Computed values

A Si–Mg defect pair (Si(Hf)–Mg(Hf)) in m-HfO2 was studied in r2SCAN (remark: the host may rearrange around Mg_Hf–Si_Hf(0)), where its metastable acceptor level (0/-) above E_v equals 0.94 eV.
Within r2SCAN, a F–Sb defect pair (F(i)–Sb(Si)) in Si is found to have a metastable double donor level (2+/+) above E_v of 0.49 eV.
Within r2SCAN, a N–C defect pair (N(O)–C(O)) in α-quartz SiO2 (P3221) is found to have a metastable double donor level (2+/+) above E_v of -0.41 eV.
A N–Ge defect pair (N(O)–Ge(In)) in cubic In2O3 was studied in HSE06, where its metastable transition level (4+/3+) above E_v equals 0.34 eV, its metastable transition level (4+/3+) below E_c equals 2.27 eV, its metastable triple donor level (3+/2+) above E_v equals 1.58 eV, its metastable triple donor level (3+/2+) below E_c equals 1.03 eV, its metastable double donor level (2+/+) above E_v equals 1.60 eV and its metastable double donor level (2+/+) below E_c equals 1.00 eV.
Substitutional Cl on the O site (Cl(O)) in cuprite (Cu2O) was studied in HSE06, where its metastable donor level (+/0) above E_v equals 1.39 eV and its metastable donor level (+/0) below E_c equals 0.64 eV.
Within r2SCAN, N vacancy in β-Si3N4 (P63/m) is found to have a metastable triple donor level (3+/2+) above E_v of 0.28 eV and a metastable double donor level (2+/+) above E_v of -0.51 eV.
A vacancy of In next to interstitial H in InGaZnO4 (P2/m) (an ordered alloy) was studied in r2SCAN (remark: the host may rearrange around v_In–H_i(0)), where its metastable acceptor level (0/-) above E_v equals -0.05 eV.
A Zn–C defect pair (Zn(Al)–C(Al)) in α-Al2O3 was studied in r2SCAN, where its metastable transition level (4-/5-) above E_v equals 6.37 eV.
Within r2SCAN, a H–F defect pair (H(i)–F(O)) in zircon (ZrSiO4) is found to have a metastable double donor level (2+/+) above E_v of 4.56 eV and a metastable donor level (+/0) above E_v of 1.57 eV.
A Ca–Al defect pair (Ca(Zr)–Al(Zr)) in m-ZrO2 was studied in r2SCAN, where its metastable triple acceptor level (2-/3-) above E_v equals 1.07 eV.
Within r2SCAN, a Cl–Al defect pair (Cl(Se)–Al(Zn)) in Se1 Zn1 (remark: the host may rearrange around Al_Zn–Cl_Se(0)) is found to have a metastable donor level (+/0) above E_v of 1.36 eV.
A vacancy–N defect pair (V(Ga)–N(O)) in beta-Ga2O3 (C2/m) was studied in r2SCAN (remark: N_O–v_Ga can rearrange into a lower defect), where its metastable triple donor level (3+/2+) above E_v equals 1.53 eV, its metastable acceptor level (0/-) above E_v equals 2.02 eV, its metastable double acceptor level (-/2-) above E_v equals 1.88 eV and its metastable triple acceptor level (2-/3-) above E_v equals 1.91 eV.
A C–B defect pair (C(N)–B(Al)) in Al1 N1 was studied in r2SCAN, where its metastable double donor level (2+/+) above E_v equals 0.36 eV and its metastable donor level (+/0) above E_v equals 0.60 eV.
A P–F defect pair (P(Si)–F(O)) in sinoite (Si2N2O) was studied in r2SCAN (remark: some electrons of F_O–P_Si(-4) may be the host's own; F_O–P_Si(-4) may not be converged), where its metastable transition level (3-/4-) above E_v equals 4.89 eV.
A vacancy–Se defect pair (V(P)–Se(P)) in In1 P1 was studied in HSE06 (remark: the host may rearrange around Se_P–v_P(0)), where its metastable donor level (+/0) above E_v equals 0.67 eV and its metastable donor level (+/0) below E_c equals 0.68 eV.
Within HSE06, a Zn–As defect pair (Zn(Ga)–As(N)) in Ga1 N1 (remark: As_N–Zn_Ga can rearrange into a lower defect) is found to have a metastable double donor level (2+/+) above E_v of 0.18 eV and a metastable double donor level (2+/+) below E_c of 3.02 eV.